First-principles data

Within r2SCAN+rVV10, amorphous As–Se (16 at.% As and 84 at.% Se) (remark: a learned potential made the glass; this method failed its lab check; its conductivities tend to be low) is found to have a κ_AF at 100 K of 0.130 W/mK, a κ_AF at 150 K of 0.137 W/mK, a κ_AF at 200 K of 0.139 W/mK, a κ_AF at 250 K of 0.141 W/mK, a κ_AF at 400 K of 0.142 W/mK and a κ_AF at 500 K of 0.143 W/mK.

amorphous Ge–Sb–Te–Se (32 at.% Ge, 29 at.% Sb, 29 at.% Te and 10 at.% Se) was studied in r2SCAN+rVV10 (remark: a learned potential made the glass; this method failed its lab check; its conductivities tend to be low), where its κ_AF at 600 K equals 0.164 W/mK.

amorphous Ge–Sb–Se (43 at.% Ge, 25 at.% Sb and 32 at.% Se) was studied in r2SCAN+rVV10 (remark: a learned potential made the glass; this method failed its lab check; its conductivities tend to be low), where its κ_AF at 600 K equals 0.191 W/mK.

amorphous Sn69Zn25Ga6 oxide was studied in r2SCAN+rVV10 (remark: a learned potential made the glass; this method failed its lab check; its conductivities tend to be low), where its κ_AF at 600 K equals 0.947 W/mK.